Formula & Symmetry & Case & Theory & Remark & Result \\
\hline
W₄Zn₃MgO₁₆ & P2, monoclinic & holes in the valence band & HSE06 + SOC & - & Seebeck coefficient S at T = 300 K and doping concentration 1e+18 cm⁻³ 687 μV/K; Seebeck coefficient S at T = 300 K and doping concentration 1e+19 cm⁻³ 489 μV/K; Seebeck coefficient S at T = 300 K and doping concentration 1e+20 cm⁻³ 296 μV/K; Seebeck coefficient S at T = 300 K and doping concentration 1e+21 cm⁻³ 131 μV/K \\
chopinite Mg3(PO4)2 & P21/c & electrons & r2SCAN + SOC & - & Seebeck coefficient S at T = 300 K and doping concentration 1e+18 cm⁻³ -397 μV/K; Seebeck coefficient S at T = 300 K and doping concentration 1e+19 cm⁻³ -207 μV/K; Seebeck coefficient S at T = 300 K and doping concentration 1e+20 cm⁻³ -65 μV/K \\
Ag₂CaSiTe₄ & I-42m, tetragonal & n-type carriers & HSE06 + SOC & - & Seebeck coefficient S at T = 300 K and doping concentration 1e+18 cm⁻³ -387 μV/K; Seebeck coefficient S at T = 300 K and doping concentration 1e+19 cm⁻³ -221 μV/K; Seebeck coefficient S at T = 300 K and doping concentration 1e+20 cm⁻³ -109 μV/K; Seebeck coefficient S at T = 300 K and doping concentration 1e+21 cm⁻³ -56 μV/K \\
tetragonal spinel zinc germanate & - & n-type carriers & HSE06 + SOC & - & Seebeck coefficient S at T = 300 K and doping concentration 1e+18 cm⁻³ -329 μV/K; Seebeck coefficient S at T = 300 K and doping concentration 1e+19 cm⁻³ -148 μV/K; Seebeck coefficient S at T = 300 K and doping concentration 1e+20 cm⁻³ -40 μV/K \\
PdBa₂F₆ & Cmce, orthorhombic & n-type carriers & r2SCAN + SOC & The electrons are so heavy that they may hop rather than move in bands, which the calculation assumes & Seebeck coefficient S at T = 300 K and doping concentration 1e+18 cm⁻³ -796 μV/K; Seebeck coefficient S at T = 300 K and doping concentration 1e+19 cm⁻³ -598 μV/K; Seebeck coefficient S at T = 300 K and doping concentration 1e+20 cm⁻³ -399 μV/K; Seebeck coefficient S at T = 300 K and doping concentration 1e+21 cm⁻³ -196 μV/K \\
RbLiN₂H₄ & Pnma, orthorhombic & holes in the valence band & HSE06 + SOC & - & Seebeck coefficient S at T = 300 K and doping concentration 1e+18 cm⁻³ 668 μV/K; Seebeck coefficient S at T = 300 K and doping concentration 1e+19 cm⁻³ 470 μV/K; Seebeck coefficient S at T = 300 K and doping concentration 1e+20 cm⁻³ 274 μV/K; Seebeck coefficient S at T = 300 K and doping concentration 1e+21 cm⁻³ 93 μV/K \\
Ti₃MgLa₂Sr₂O₁₂ & P1, triclinic & holes in the valence band & HSE06 + SOC & - & Seebeck coefficient S at T = 300 K and doping concentration 1e+18 cm⁻³ 652 μV/K; Seebeck coefficient S at T = 300 K and doping concentration 1e+19 cm⁻³ 454 μV/K; Seebeck coefficient S at T = 300 K and doping concentration 1e+20 cm⁻³ 258 μV/K; Seebeck coefficient S at T = 300 K and doping concentration 1e+21 cm⁻³ 97 μV/K \\
Ti₂Ba₃O₇ & I4/mmm, tetragonal & n-type carriers & HSE06 + SOC & - & Seebeck coefficient S at T = 300 K and doping concentration 1e+18 cm⁻³ -520 μV/K; Seebeck coefficient S at T = 300 K and doping concentration 1e+19 cm⁻³ -323 μV/K; Seebeck coefficient S at T = 300 K and doping concentration 1e+20 cm⁻³ -143 μV/K; Seebeck coefficient S at T = 300 K and doping concentration 1e+21 cm⁻³ -26 μV/K \\